Simulation summary

r2SCAN gives In2Al3P5 (R3m) a unit cell volume (hexagonal axes) of 673.8 Å³, a number of atoms in the cell of 30 and a volume per atom of 22.46 Å³.

PBE predicts that SiGe (R3m) has a unit cell volume (hexagonal axes) of 527.2 Å³ and a number of formula units Z of 12.

LDA gives cubic Laves phase Cr$_2$Ta a unit cell volume (24 atoms) of 314.5 Å³.

PBEsol predicts that SrCaYAgSe4 (P2/m) has a unit cell volume of 202.3 Å³ and a number of atoms in the cell of 8.

r2SCAN gives Cr2P2O7 (C2/m) a unit cell volume of 258.1 Å³ and a number of formula units Z of 2.

r2SCAN predicts that IrPtZnGa (Pmmm) has a unit cell volume (Z = 1) of 56.08 Å³ and a volume per atom of 14.02 Å³.

r2SCAN predicts that Al$_2$Cr$_3$VC$_2$ (P3m1) has a unit cell volume (8 atoms) of 91.60 Å³.

r2SCAN gives AlMo$_2$Ge$_3$ (P4mm) a unit cell volume (6 atoms) of 90.00 Å³.

PBEsol predicts that LaCuBiAs (P4/nmm) has a unit cell volume of 184.3 Å³ and a number of atoms in the cell of 8.

r2SCAN gives NbNaTeS (P6$_3$mc) a unit cell volume of 172.3 Å³ and a number of formula units Z of 2.

PBEsol gives AgLi$_4$Cl$_5$ (R3m) a unit cell volume (hexagonal axes, Z = 3) of 634.7 Å³.

r2SCAN gives Ba$_5$Fe$_{11}$O$_{23}$B (P1) a unit cell volume (Z = 1) of 582.4 Å³.

PBEsol predicts that Mg$_4$HfSnC$_2$N$_8$ (P2/m) has a unit cell volume (16 atoms) of 174.4 Å³.

r2SCAN+U predicts that KBiFe2O5 (R3) has a unit cell volume (hexagonal axes, 54 atoms) of 818.6 Å³ and a volume per atom of 15.16 Å³.

rVV10 predicts that AlB7N4P4 (Cm) has a unit cell volume of 359.4 Å³ and a number of atoms in the cell of 32.

PBEsol predicts that MgCdZn2Si2O8 (C2) has a unit cell volume of 334.5 Å³ and a number of atoms in the cell of 28.